Computed values

Formula & Space group & Functional & Harmonic heat capacity at 298 K by r2SCAN [J/(mol K)] & lab value \\
\hline
PbCl2-type SrF2 & - & r2SCAN, harmonic, at constant volume & 67.8 & SrF2 (Fm-3m): heat capacity = 69.9 J/(mol K) (polycrystal, cast) \\
orthorhombic Y2AuS (yttrium gold sulfide) & Cmcm, No. 63 & r2SCAN, harmonic, at constant volume & 94.8 & - \\
rhombohedral HgCdBr4 (mercury cadmium bromide) & R-3m, No. 166 & r2SCAN+rVV10, harmonic, at constant volume & 146.4 & - \\
Mg6Be24Se25S5 & Pm & r2SCAN+rVV10, harmonic, at constant volume & 1218 & - \\